Simulation summary

Formula; Space group; Method; Result
La₄FeSb₂Se₁₀; Pbcm, orthorhombic; r²SCAN+rVV10; "La 5d orbital occupancy per atom 1.8; La 4f orbital occupancy per atom 0.2; occupied La 4f band centre relative to the VBM -2.21 eV; Fe 3d orbital occupancy per atom 6.4; occupied Fe 3d band centre relative to the VBM -3.45 eV; Sb 5s orbital occupancy per atom 1.8"
NiPt₅Bi; P4/mmm, tetragonal; DFT (r2SCAN); Bi 6p orbital occupancy per atom 3.1
Zr₂Co₁₂P₇; P6̄, hexagonal; DFT (r2SCAN); "Zr 4d orbital occupancy per atom 3.2; occupied Zr 4d band center relative to the Fermi level -3.36 eV; Co 3d orbital occupancy per atom 7.9; occupied Co 3d band center relative to the Fermi level -2.40 eV; P 3p orbital occupancy per atom 3.7; occupied P 3p band center relative to the Fermi level -5.76 eV"
Sc6PtBi2; P-62m; DFT (r2SCAN); "Sc 3d orbital occupancy per atom 1.9; occupied Sc 3d band center relative to the Fermi level -1.74 eV; Pt 5d orbital occupancy per atom 8.9; occupied Pt 5d band center relative to the Fermi level -3.96 eV; Bi 6s orbital occupancy per atom 1.7; occupied Bi 6s band center relative to the Fermi level -11.70 eV"
UCu₄Ag; F4̄3m, cubic; DFT (r2SCAN); "Ag 4d orbital occupancy per atom 9.7; occupied Ag 4d band center relative to the Fermi level -5.27 eV"
Mg₄ZnTa₃N₈; R3̄m, rhombohedral; DFT (r2SCAN); "Zn 3d orbital occupancy per atom 10; occupied Zn 3d band center relative to the Fermi level -7.19 eV; Ta 5d orbital occupancy per atom 2.8; occupied Ta 5d band center relative to the Fermi level -5.46 eV; N 2p orbital occupancy per atom 4.5; occupied N 2p band center relative to the Fermi level -4.59 eV"
La6CoRh; R-3; DFT (r2SCAN); "La 5d orbital occupancy per atom 2.1; occupied La 5d band center relative to the Fermi level -1.42 eV; La 4f orbital occupancy per atom 0.1; occupied La 4f band center relative to the Fermi level -1.52 eV; Co 3d orbital occupancy per atom 7.9; occupied Co 3d band center relative to the Fermi level -1.89 eV"
Zr₄Al₁₁Si; Pmmm, orthorhombic; DFT (r2SCAN); "Zr 4d orbital occupancy per atom 3.6; occupied Zr 4d band center relative to the Fermi level -2.57 eV; Al 3p orbital occupancy per atom 2.1; occupied Al 3p band center relative to the Fermi level -3.85 eV; Si 3p orbital occupancy per atom 2.7; occupied Si 3p band center relative to the Fermi level -4.12 eV"
Hf₄Rh₅Pt; C2/m, monoclinic; DFT (r2SCAN); "Hf 5d orbital occupancy per atom 2.8; occupied Hf 5d band center relative to the Fermi level -3.39 eV; Rh 4d orbital occupancy per atom 8.3; occupied Rh 4d band center relative to the Fermi level -3.09 eV; Pt 5d orbital occupancy per atom 8.9; occupied Pt 5d band center relative to the Fermi level -4.20 eV"
Sr₄Nb₂O₉; P1, triclinic; DFT (r2SCAN); "Nb 4d orbital occupancy per atom 2.6; occupied Nb 4d band centre relative to the VBM -3.95 eV; O 2p orbital occupancy per atom 5.1; occupied O 2p band centre relative to the VBM -2.41 eV"
Ba₂Ni₃Fe₈Sb₂O₂₂; C2/m, monoclinic; r²SCAN+U; "Sb 5s orbital occupancy per atom 0.7; occupied Sb 5s band centre relative to the VBM -9.04 eV; Sb 5p orbital occupancy per atom 1.1; occupied Sb 5p band centre relative to the VBM -5.63 eV; O 2p orbital occupancy per atom 5.2; occupied O 2p band centre relative to the VBM -3.88 eV"
LaTiVO₆; P3, trigonal; DFT (r2SCAN); "V 3d orbital occupancy per atom 2.8; occupied V 3d band centre relative to the VBM -3.40 eV; O 2p orbital occupancy per atom 4.8; occupied O 2p band centre relative to the VBM -1.97 eV"
LaPtP; P63/mmc; DFT (r2SCAN); "La 5d orbital occupancy per atom 2.0; occupied La 5d band center relative to the Fermi level -3.35 eV; La 4f orbital occupancy per atom 0.2; occupied La 4f band center relative to the Fermi level -2.36 eV; Pt 5d orbital occupancy per atom 8.9; occupied Pt 5d band center relative to the Fermi level -3.87 eV"
NiRhZnIn; F4̄3m, cubic; DFT (r2SCAN); "In 5s orbital occupancy per atom 1.2; occupied In 5s band center relative to the Fermi level -6.92 eV; In 5p orbital occupancy per atom 2.6; occupied In 5p band center relative to the Fermi level -4.04 eV"
Y₃RhSn₂; Pnma, orthorhombic; DFT (r2SCAN); "Sn 5p orbital occupancy per atom 3.2; occupied Sn 5p band center relative to the Fermi level -2.11 eV"
Sr₄Th₃PuN₈; R3̄m, rhombohedral; DFT (r2SCAN); "Pu 5f orbital occupancy per atom 4.9; occupied Pu 5f band centre relative to the VBM -1.35 eV; N 2p orbital occupancy per atom 4.2; occupied N 2p band centre relative to the VBM -1.92 eV"